## CCoGaY₂ (space group P4/mmm, #123)
r2SCAN results
Y 4d partial density of states at the Fermi level per eV per Y atom: 0.53
Co 3d partial density of states at the Fermi level per eV per Co atom: 0.74
Ga 4s partial density of states at the Fermi level per eV per Ga atom: 0.056
Ga 4p partial density of states at the Fermi level per eV per Ga atom: 0.40
C 2p partial density of states at the Fermi level per eV per C atom: 0.17

## Ge₂La₃Rh₇ (space group R3̄m, #166)
r2SCAN results
La 5d partial density of states at the Fermi level per eV per La atom: 0.61
La 4f partial density of states at the Fermi level per eV per La atom: 0.076
Rh 4d partial density of states at the Fermi level per eV per Rh atom: 0.82
Ge 4s partial density of states at the Fermi level per eV per Ge atom: 0.043
Ge 4p partial density of states at the Fermi level per eV per Ge atom: 0.51

## K₃PoS₂ (space group P6̄2m, #189)
r²SCAN+rVV10 results
Po 6p partial density of states at the Fermi level per eV per Po atom: 1.29
S 3p partial density of states at the Fermi level per eV per S atom: 0.019

## La₂SnZn (space group Fm3̄m, #225)
r2SCAN results
La 5d partial density of states at the Fermi level per eV per La atom: 0.83
La 4f partial density of states at the Fermi level per eV per La atom: 0.11
Zn 3d partial density of states at the Fermi level per eV per Zn atom: 0.004
Sn 5s partial density of states at the Fermi level per eV per Sn atom: 0.055
Sn 5p partial density of states at the Fermi level per eV per Sn atom: 0.15

## Cu₂Hf₄Zn₅ (space group P2/m, #10)
r2SCAN results
Hf 5d partial density of states at the Fermi level per eV per Hf atom: 1.22
Cu 3d partial density of states at the Fermi level per eV per Cu atom: 0.16
Zn 3d partial density of states at the Fermi level per eV per Zn atom: 0.017

## IrLuO₆Ra₂ (space group Fm3̄m, #225)
r2SCAN results
Ra 6d partial density of states at the Fermi level per eV per Ra atom: 0.047
Lu 5d partial density of states at the Fermi level per eV per Lu atom: 0.099
Lu 4f partial density of states at the Fermi level per eV per Lu atom: 0.017
Ir 5d partial density of states at the Fermi level per eV per Ir atom: 1.59
O 2p partial density of states at the Fermi level per eV per O atom: 0.18

## Cu8As (space group I4/mmm)
r2SCAN results
Cu 3d partial density of states at the Fermi level per eV per Cu atom: 0.11
As 4s partial density of states at the Fermi level per eV per As atom: 0.050
As 4p partial density of states at the Fermi level per eV per As atom: 0.56

## Pd₄Pt₂Sn (space group C2/m, #12)
r2SCAN results
Pd 4d partial density of states at the Fermi level per eV per Pd atom: 0.44
Pt 5d partial density of states at the Fermi level per eV per Pt atom: 1.00
Sn 5s partial density of states at the Fermi level per eV per Sn atom: 0.072
Sn 5p partial density of states at the Fermi level per eV per Sn atom: 0.18